First-principles data

We ran DFT-r2SCAN on intermetallic Ti3VRu2 (No. 123) and found that its electron occupation of the 3d subshell per titanium atom is 2.8, its mean energy of the filled titanium 3d states measured from the Fermi level is -2.26 eV, its electron occupation of the 3d subshell per vanadium atom is 3.9, its mean energy of the filled vanadium 3d states measured from the Fermi level is -1.69 eV, its electron occupation of the 4d subshell per ruthenium atom is 7.4 and its mean energy of the filled ruthenium 4d states measured from the Fermi level is -2.95 eV.
We ran r2SCAN+SOC on a (11-20)-oriented surface of intermetallic LaHfAu2Ga2 (No. 187) (6.7 Å film) (remark: doubtful: it includes the strain energy of another functional's geometry) and found that its surface formation energy is 1.45 J/m2.
When the (100) surface of K2PtBr4 (P4/mmm) (ending in half a plane of K over 2 Br) is calculated with r2SCAN+rVV10, the surface formation energy is 0.24 J/m2.
We ran r2SCAN shifted to the HSE06 gap on Eu(HF)(BF4)2F (No. 11) and found that its energy at which direct absorption first reaches 1 per micrometre is 4.62 eV, its computed offset of the absorption onset above the band gap is 0.01 eV, its energy at which direct absorption first reaches 10 per micrometre is 4.81 eV, its 589 nm absorption coefficient due to k-conserving transitions is 0.00 per μm and its theoretical maximum power conversion efficiency of a 0.5 μm thick solar cell from direct absorption is 0.0 %.
When N on Se's site in Be2TeSe (I-42d) (in the growth that favours it most) is calculated with r2SCAN with HSE06 band edges, the defect formation energy E^f for a mid-gap Fermi level is 1.23 eV.
When C5H5AgClN5O4 (No. 2) is calculated with r2SCAN+rVV10, the energy separation ΔE to the next valence band is 0.23 eV.
We ran SevenNet-0 (machine-learned potential) on intermetallic NbRh2Co (No. 123) and found that its bulk modulus B is 252 GPa.
We ran LAK on lithium silver chloride (Li3AgCl4) (No. 160) (+2% biaxial strain in the (0001) plane) and found that its computed band gap is 3.24 eV.
We ran DFT-r2SCAN on yttrium platinum germanide (Y2Pt6Ge) (No. 12) and found that its interband part of Im ε(ω) at a photon energy of 0.5 eV is 65, its interband part of Im ε(ω) at a photon energy of 0.75 eV is 39, its interband part of Im ε(ω) at a photon energy of 1 eV is 30, its interband part of Im ε(ω) at a photon energy of 1.25 eV is 31, its interband part of Im ε(ω) at a photon energy of 1.5 eV is 32 and its interband part of Im ε(ω) at a photon energy of 2 eV is 22.
When U2H2Br3Cl (No. 156) is calculated with DFT-HSE06, the computed minimum vertical gap between the valence and conduction bands is 2.31 eV.
We ran DFT-r2SCAN on intermetallic Hf2Rh3Ir3 (No. 47) and found that its interband part of Im ε(ω) at a photon energy of 3 eV is 26 and its interband part of Im ε(ω) at a photon energy of 5 eV is 14.
When AuCu on Ge(110) is calculated with r2SCAN with HSE06 band edges (remark: this method failed its lab check), the ΦBn is 0.56 eV and the ΦBp is 0.09 eV.
We ran DFT-r2SCAN on barium strontium tin oxide (BaSr2SnO5) (No. 71) and found that its EFG Vzz (Ba) is 14.2 ×10²¹ V/m², its EFG asymmetry (Ba) is 0.11, its magnitude of e²qQ/h at the Ba site is 81.3 MHz, its frequency of the uppermost Ba NQR line is 40.7 MHz, its EFG Vzz (Sr) is -6.85 ×10²¹ V/m² and its EFG asymmetry (Sr) is 0.72.
We ran r2SCAN+rVV10 on 3C-Ag(110) on top of tetragonal CuInS2(101), coincidence cell 3 (remark: this method failed a lab check: work of separation) and found that its work of separation per unit area is 1.25 J/m2.
When La3TeO7 (No. 63) is calculated with DFT-r2SCAN, the luminous transmittance T_lum for a 10 nm thin film is 95 %, the bandwidth of hyperbolic dispersion is 0.81 eV and the average interband ε₂ between 800 and 2500 nm is 0.02.
When the amorphous Ga0.9Zn0.1O1.45/Si heterojunction is calculated with DFT-r2SCAN (remark: a learned potential made the glass; this method failed its lab check), the dielectric layer mass density is 5.151 g/cm^3 and the optical dielectric constant of the insulator is 3.522.